First-principles data

According to r2SCAN+rVV10, Rb3Pb2NpS6 [C2/m] has a cell volume per atom of 28.8 Å3/atom.
At the DFT-PBEsol level, ordered Ga0.75Al0.25Sb0.75As0.25 [Pm] shows a modulus of rigidity (Hill average) of 31.01 GPa, a VRH-averaged elastic modulus E of 78.34 GPa, a frequency of the highest optical mode at Γ in the computed cell of 330.0 cm^-1, a mixing energy relative to Ga3AlSb4 and Ga3AlAs4 in the Amm2 structure of 23.77 meV/atom, a VRH Poisson's ratio of 0.263 and an empirical-model Hv of 4.683 GPa.
At the DFT-r2SCAN level, BaYMnTe4 [P21/m] shows a Curie-Weiss temperature θCW of -226 K.
According to DFT-r2SCAN, Ti10NiSb5 [I422] has a Ti 3d PDOS at EF (states/eV/Ti atom) of 0.92, a Ni 3d PDOS at EF (states/eV/Ni atom) of 0.66, a Sb 5s PDOS at EF (states/eV/Sb atom) of 0.007 and a Sb 5p PDOS at EF (states/eV/Sb atom) of 0.062.
At the r2SCAN+rVV10 level, La5Sn2Te2 [Cmce] shows a La 5d PDOS at EF (states/eV/La atom) of 1.07, a La 4f PDOS at EF (states/eV/La atom) of 0.087, a Sn 5s PDOS at EF (states/eV/Sn atom) of 0.010, a Sn 5p PDOS at EF (states/eV/Sn atom) of 0.16, a Te 5s PDOS at EF (states/eV/Te atom) of 0.010 and a Te 5p PDOS at EF (states/eV/Te atom) of 0.062.
According to DFT-r2SCAN, Y2GaTe [Cmcm] has a compression modulus of 66 GPa.
At the DFT-PBEsol level, Mn3Co5 [Pmm2] ((001) plane strained biaxially by +3%) shows a net magnetic moment μ of 0.30 μ_B/atom.
At the r2SCAN+U level, NiV3(PO4)4 [Pm] shows a net magnetic moment μ of 0.29 μ_B/atom.
According to DFT-r2SCAN, Li2Np3PuS6 [C2/m] has a cell volume per atom of 22.2 Å3/atom.
According to r2SCAN+rVV10 shifted to the HSE06 gap, Rb3CePu2S6 [C2/m] has an index of refraction at 589 nm almost perpendicular to the ab-plane of 2.01 and an index of refraction along b at a wavelength of 589 nm of 2.25.
According to DFT-r2SCAN, strontium digallide [P6/mmm] has a Bader partial charge averaged over Sr sites of 1.38 e and a Bader partial charge averaged over Ga sites of -0.69 e.
At the DFT-r2SCAN level, Li2ZrGeSe4 [P2/m] shows an E_hull of 40 meV/atom, an E_coh of 4.03 eV atom⁻¹ and a ρ_calc of 4.84 g/cm^3.